At the r2SCAN level, AuO6Sb2 [P2_1/c, monoclinic] shows a volume of 12.3 Å³ per atom.

According to r²SCAN + spin-orbit coupling, dimercury(I) monofluorophosphate [Ibam, orthorhombic] has a valence spin splitting of 0.00 meV, a valence spin splitting coefficient α of 0.00 eV Å, a conduction spin splitting of 0.00 meV and a conduction spin splitting coefficient α of 0.00 eV Å.

According to HSE06, HgI3Mn [P-1, triclinic] has a sizes of the largest moments within atomic spheres (Mn) of 4.49 μB.

At the r2SCAN level, Cd2F9Fr3Na [P-3m1, trigonal] shows a mean Bader charge (Fr) of 0.94 e, a mean Bader charge (Na) of 0.91 e, a mean Bader charge (Cd) of 1.56 e and a mean Bader charge (F) of -0.76 e.

At the r²SCAN + spin-orbit coupling level, electrons in Bi3CuS5 [C2/m, monoclinic] (remark: The undoped crystal's own electrons and holes change the coefficient by 10 μV/K or more up to 10¹⁹ per cm³ at 300 K, up to 10²⁰ at 600 K and up to 10²⁰ at 900 K, and the second set's often at heavier doping and lower temperature too. Those values hang on the gap, and on giving electrons and holes the same relaxation time. r2SCAN usually makes a gap too narrow. HSE06 gives these bands a gap of 0.38 eV) shows a Seebeck coefficient at 900 K (doping 1e+18 per cm³) of -4 μV/K, a Seebeck coefficient at 900 K (doping 1e+19 per cm³) of -13 μV/K, a Seebeck coefficient at 900 K (doping 1e+20 per cm³) of -77 μV/K and a Seebeck coefficient at 900 K (doping 1e+21 per cm³) of -65 μV/K.

At the r²SCAN+rVV10 level, Ba2AgTe4 [P-4m2] shows a shear modulus of 18.4 GPa, a Young's modulus of 47.8 GPa, a Poisson ratio of 0.30, a density of 6.23 g/cm³, a hydrostatic bulk modulus of 38.3 GPa and a universal anisotropy index of 0.97.

According to r²SCAN+rVV10 shifted to the HSE06 gap, Cs3PuS3 [P-1, triclinic] has a refractive index at long wavelengths of 1.85, an electronic permittivity of 3.44, a refractive index at 589 nm of 1.92, a birefringence at long wavelengths of 0.098, a birefringence at 589 nm of 0.139 and an onset of direct absorption at 1 per μm of 2.64 eV.

According to TM, the (001) surface of TaVB3 [Cmcm] (9.1 Å film) has a calculated band gap of 0.00 eV.

At the r2SCAN level, FeAgZn4 [P4/mmm] shows a resistivity times mean free path along worst axis of 11.6 ×10⁻¹⁶ Ω m² and a spin polarisation of current of 57 %.

According to r²SCAN+rVV10, orthorhombic Au2O3(100)/zircon-type ZrSiO4(100) has a work of separation of 0.653 J/m², a shortest distance across of 2.01 Å and an interface dipole of 0.0638 eV.

At the r2SCAN level, lithium metatantalate [R-3c, rhombohedral] shows an energy of formation of -2.93 eV per atom. Experiment gives LiTaO3 (hexagonal, R3c) a formation enthalpy of -1419.2 kJ/mol (298 K).

According to r²SCAN+rVV10, alpha-beryllium dibromide has a mean phonon frequency (Be) of 461 cm-1 and a mean phonon frequency (Br) of 113 cm-1.